DFT results

Calculations on Th2Zn17 (R-3m) with DFT (r2SCAN) yield a calculated band gap E_g of 0.00 eV.
Calculations on Fe2Co2Al7(100) (C2/m) (8.9 Å film) with MVS yield an average DOS within approximately ±0.2 eV of the Fermi level of 0.463 states/eV per atom and a highest spin moment of any atom of 3.175 Bohr magnetons.
With DFT (r2SCAN), we obtain for CaEuAl3O7 (P2_1) a N_v at room temperature of 5.1e+20 cm⁻³, a splitting between the top valence band and the next same-spin band of 0.00 eV and a splitting between the highest spin-up and highest spin-down valence states of 0.31 eV.
With r2SCAN+rVV10, we obtain for P-3m1 CaMg2As2(10-11) on P63/mmc Na3P(0001), fit 3 a work of separation W_sep of 0.795 J/m², a minimum interfacial distance of 2.48 Å and an interface dipole Δ of 1.08 eV.
Calculations on Sr2InNbO6 (Fm-3m) with DFT (r2SCAN) yield a calculated band gap E_g of 4.17 eV.
Calculations on MgMn2GaGe2 (P4mm) with DFT (r2SCAN) yield a mass density of 5.69 g/cm3, a decomposition energy ΔE_d (compound minus competing phases) of 61 meV atom⁻¹, a cohesive energy of the solid of 3.30 eV atom⁻¹ and a density of states at the Fermi level of 0.34 per eV per atom.
With DFT (r2SCAN), we obtain for MgGa2TeO6 (C2/c) an α_e of 2.76, a binding energy of the electron polaron of 194 meV and an effective LO phonon energy ħω_LO of 68 meV.
Calculations on Sr2Zn7Al (P-4m2) with DFT (r2SCAN) yield a ΔE_f of -0.26 eV atom⁻¹.
With r2SCAN with spin–orbit coupling, we obtain for electrons in CuCd2GaSe4 (I-42m) (remark: The undoped crystal's own electrons and holes change the coefficient by 10 μV/K or more up to 10¹⁸ per cm³ at 900 K, and the second set's often at heavier doping and lower temperature too. Those values hang on the gap, and on giving electrons and holes the same relaxation time. r2SCAN usually makes a gap too narrow. HSE06 gives these bands a gap of 1.29 eV) a Seebeck coefficient S at T = 900 K and doping concentration 1e+18 cm⁻³ of -264 μV/K and a Seebeck coefficient S at T = 900 K and doping concentration 1e+19 cm⁻³ of -162 μV/K.
Calculations on GaBO3 (Cmcm) with DD-RSH-CAM with spin-orbit coupling yield a calculated smallest vertical gap relative to the band gap E_g, both from DD-RSH-CAM of 0.21 eV.
Calculations on K_i in monoclinic ZrMo2O8 (C2/c) with the study of a defect (r2SCAN, against HSE06's band edges, with one trapped carrier's self-interaction removed) yield an E_form (mid-gap Fermi level, growth conditions favoring the defect) of 0.08 eV and a mid-gap formation enthalpy ΔH_f of the K interstitial (Δμ_K = 0 relative to the element) of -3.26 eV.
With DFT (r2SCAN), we obtain for WPd4Au (Pmmm) an electric field gradient (EFG) V_zz at tungsten nuclei of 7.33 ×10²¹ V/m².